Compound	Symmetry	Method	Remark	Result
K3LiTh2O6	#12	r²SCAN	-	unit cell volume (24 atoms) 416.6 Å³
LiPbSn	P63/mmc	AM05	-	unit cell volume (Z = 2) 154.3 Å³
RuNiPtTi	#216	r²SCAN	doubtful	unit cell volume 224.6 Å³; number of atoms in the cell 16
Zr3PAs	#63	HSE06	-	volume of the unit cell 399.2 Å³; number of atoms in the cell 20
Cu5Au4	#139	r²SCAN	-	volume of the conventional unit cell (Z = 2) 256.7 Å³
Cd2Sn2SSe3	Pmm2	MACE-MPA-0 (machine-learned potential)	-	volume of the conventional unit cell 201.0 Å³; number of atoms in the cell 8
rock-salt YS	Fm-3m	PBEsol	-	volume of the unit cell (8 atoms) 162.6 Å³
NiIn4AuSn4	#5	PBEsol	-	unit cell volume 460.0 Å³; number of atoms in the cell 20; volume per atom 23.00 Å³
NaAlSe2	#122	HSE06	-	volume of the unit cell 424.8 Å³; number of formula units Z 4
InB5N6	#189	PET-OMAD-S+D3(BJ) (machine-learned potential)	-	unit cell volume 122.7 Å³; number of atoms in the cell 12; volume per atom 10.23 Å³
Fe2Pt	Fd-3m	r²SCAN	-	conventional cell volume (24 atoms) 311.4 Å³
SrLaBr5	#176	r²SCAN	-	unit cell volume (Z = 6) 1327 Å³; volume per atom 31.59 Å³
cubic CaSnO3	-	r²SCAN	-	unit cell volume (Z = 1) 64.79 Å³
Be2VN3	#33	r²SCAN	-	unit cell volume (Z = 4) 208.3 Å³
TaRh3	#194	PBEsol	-	unit cell volume (Z = 2) 113.8 Å³
CsKCdF4	#107	r²SCAN	-	unit cell volume (Z = 2) 275.5 Å³